Simulation summary

Crystal, Space group, Method, Result
FeIK2O6, R-3m, r2SCAN+U, unit cell volume (hexagonal axes) 806.4 Å³; number of formula units Z 6
CMoSi, I4mm, PET-OMAD-S (machine-learned potential), cell volume (6 atoms) 69.88 Å³; volume per atom 11.65 Å³
Pb5Rh4Sn3, P-43m, r2SCAN+rVV10+SOC, unit cell volume 272.1 Å³; number of atoms in the cell 12; volume per atom 22.68 Å³
As3Sn4, R-3m, r2SCAN+D3, "unit cell volume (hexagonal axes, Z = 3) 521.2 Å³"
SiW, Cmmm, DFT (r2SCAN), cell volume V (4 atoms) 57.25 Å³
NiO15V9, P-1, DFT (r2SCAN), unit cell volume 494.5 Å³; number of formula units Z 2; volume per atom 9.890 Å³
Rb2CdGeTe4, I-42m, MACE-MPA-0 (machine-learned potential), volume of the unit cell 614.7 Å³; number of atoms in the cell 16; volume per atom 38.42 Å³
CuPt-ordered In2PAs, R3m, DFT (PBEsol), unit cell volume (hexagonal axes) 321.5 Å³; number of formula units Z 3; volume per atom 26.79 Å³